Computed values

Calculations on Ag₂Cu₄F₉ (C2/c) with r2SCAN yield a magnetisation of 0.18 T and a spin polarisation at Fermi level of -100 %.
Calculations on Na3NbF7 (Cm) with r2SCAN yield a field gradient Vzz (Nb) of 16.1 ×10²¹ V/m², a field gradient's asymmetry (Nb) of 0.41, a quadrupole coupling size (Nb) of 125 MHz and a highest NQR line (Nb) of 20.5 MHz.
Calculations on CsCuUSe₃ (Cmcm) with r2SCAN+rVV10 yield a mean Bader charge (Cs) of 0.80 e, a mean Bader charge (Cu) of 0.34 e, a mean Bader charge (U) of 1.95 e and a mean Bader charge (Se) of -1.03 e.
With r2SCAN, with independent particles, we obtain for RuOsGa₂Al₂ (P4/mmm) a film's extinction coefficient k at 365 nm of 2.54 and a film's refractive index n at 365 nm of 4.43.
Calculations on CuNiF₄ (P2₁/c) with r2SCAN+U yield a volume of 11 Å³ per atom.
Calculations on BiCuF₆ (Fm-3m) with r2SCAN yield a volume of 17 Å³ per atom.
Calculations on Cd₂Ge₇O₁₆ (P-4b2) with HSE06 yield a magnetic moment of 0.0 μB per atom.
Calculations on Cs₂SnPbSe₆ (P1) (-1% biaxial strain in the (001) plane) with PBEsol yield a volume of 35 Å³ per atom.
Calculations on TiPd7 (Fm-3m) (+3% biaxial strain in the (001) plane) with EAM (force field) yield a lowest optical phonon at the zone centre (negative if imaginary) of 52.13 cm⁻¹.
With r2SCAN+U+rVV10 shifted to the HSE06 gap, we obtain for Rb₃TlV₂Cl₉ (C2/m) a refractive index at long wavelengths of 2.49, an electronic permittivity of 6.22, a refractive index at 589 nm of 1.85, a birefringence at long wavelengths of 1.658, a birefringence at 589 nm of 0.108 and an onset of direct absorption at 1 per μm of 0.61 eV.
Calculations on a Si₃N₄(10-10) (P31c)/Ta(110) (Im-3m) stack with r2SCAN+rVV10 (remark: this method missed its lab check) yield a static permittivity of the film along the normal of 7.84.
Calculations on Pb2Sn2S3Se (R3m) with PET-OMAD-S (machine-learned potential) yield a lowest optical phonon at the zone centre (negative if imaginary) of 37.41 cm⁻¹.